tetragonal AlPdLaN [P4/nmm, tetragonal] by DFT-r2SCAN → energy above hull 49 meV/atom, cohesive energy 5.30 eV/atom, states at Fermi level 0.33 per eV per atom, unenhanced Sommerfeld coefficient 3.08 mJ/(mol K²), density 6.80 g/cm³
LiMgPdSn-type RuCoFeSi by DFT-r2SCAN → energy above hull 29 meV/atom, cohesive energy 5.50 eV/atom, states at Fermi level 0.22 per eV per atom, unenhanced Sommerfeld coefficient 2.04 mJ/(mol K²), density 8.50 g/cm³
monoclinic ZnLaC [C2/m, monoclinic] by DFT-r2SCAN → energy above hull 26 meV/atom, cohesive energy 4.67 eV/atom, states at Fermi level 0.76 per eV per atom, unenhanced Sommerfeld coefficient 5.37 mJ/(mol K²), density 5.88 g/cm³
tetragonal Zr3C2N [I4/mmm, tetragonal] by DFT-r2SCAN → energy above hull 13 meV/atom, cohesive energy 7.54 eV/atom, states at Fermi level 0.20 per eV per atom, unenhanced Sommerfeld coefficient 2.88 mJ/(mol K²), density 6.77 g/cm³
monoclinic La3AsN [C2/m, monoclinic] by r2SCAN+rVV10 → energy above hull 104 meV/atom, cohesive energy 5.39 eV/atom, states at Fermi level 0.46 per eV per atom, unenhanced Sommerfeld coefficient 5.45 mJ/(mol K²), density 6.04 g/cm³
Co7Pd [Fm-3m] by DFT-r2SCAN → energy above hull 62 meV/atom, cohesive energy 4.59 eV/atom, states at Fermi level 0.78 per eV per atom, unenhanced Sommerfeld coefficient 14.80 mJ/(mol K²), density 9.40 g/cm³
LaRuH5 [P21/m] by DFT-r2SCAN → energy above hull 0.0 meV/atom, cohesive energy 3.63 eV/atom, states at Fermi level 0.17 per eV per atom, unenhanced Sommerfeld coefficient 2.87 mJ/(mol K²), density 6.14 g/cm³
orthorhombic SnCrO4 [Cmmm, orthorhombic] by DFT-r2SCAN → energy above hull 89 meV/atom, cohesive energy 4.96 eV/atom, states at Fermi level 0.16 per eV per atom, unenhanced Sommerfeld coefficient 2.22 mJ/(mol K²), density 6.00 g/cm³, formation energy with spin-orbit coupling -1.934 eV/atom
tetragonal Cu3SbTe4 [I-42m, tetragonal] by r2SCAN+rVV10 → energy above hull 28 meV/atom, cohesive energy 3.21 eV/atom, states at Fermi level 0.25 per eV per atom, unenhanced Sommerfeld coefficient 4.80 mJ/(mol K²), density 6.23 g/cm³, formation energy with spin-orbit coupling -0.061 eV/atom
monoclinic PdCu2TlBr8 [P2/m, monoclinic] by r2SCAN+rVV10 → energy above hull 84 meV/atom, cohesive energy 2.66 eV/atom, states at Fermi level 0.19 per eV per atom, unenhanced Sommerfeld coefficient 5.5 mJ/(mol K²), density 5.57 g/cm³, formation energy with spin-orbit coupling -0.412 eV/atom
Sr3Ag2Bi3 [Cmcm] by r2SCAN+rVV10 → energy above hull 66 meV/atom, cohesive energy 3.20 eV/atom, states at Fermi level 0.30 per eV per atom, unenhanced Sommerfeld coefficient 5.68 mJ/(mol K²), density 7.44 g/cm³, formation energy with spin-orbit coupling -0.714 eV/atom
tetragonal Ga3Pt4IrLa2 [P-4m2, tetragonal] by DFT-r2SCAN → energy above hull 113 meV/atom, cohesive energy 5.53 eV/atom, states at Fermi level 0.71 per eV per atom, unenhanced Sommerfeld coefficient 16.7 mJ/(mol K²), density 12.56 g/cm³, formation energy with spin-orbit coupling -0.893 eV/atom
orthorhombic PtRhSr [Imma, orthorhombic] by DFT-r2SCAN → energy above hull 0.0 meV/atom, cohesive energy 4.97 eV/atom, states at Fermi level 0.50 per eV per atom, unenhanced Sommerfeld coefficient 3.54 mJ/(mol K²), density 11.04 g/cm³, formation energy with spin-orbit coupling -0.645 eV/atom
monoclinic SnGaSr4 [C2/c, monoclinic] by DFT-r2SCAN → energy above hull 67 meV/atom, cohesive energy 2.69 eV/atom, states at Fermi level 0.33 per eV per atom, unenhanced Sommerfeld coefficient 4.68 mJ/(mol K²), density 3.68 g/cm³, formation energy with spin-orbit coupling -0.482 eV/atom
tetragonal Ba2Pd4Ge3Bi [P-4m2, tetragonal] by DFT-r2SCAN → energy above hull 79 meV/atom, cohesive energy 4.09 eV/atom, states at Fermi level 0.51 per eV per atom, unenhanced Sommerfeld coefficient 12.0 mJ/(mol K²), density 8.36 g/cm³, formation energy with spin-orbit coupling -0.646 eV/atom
tetragonal Ti2YSi2 [I4/mmm, tetragonal] by DFT-r2SCAN → energy above hull 52 meV/atom, cohesive energy 5.33 eV/atom, states at Fermi level 0.32 per eV per atom, unenhanced Sommerfeld coefficient 3.80 mJ/(mol K²), density 4.32 g/cm³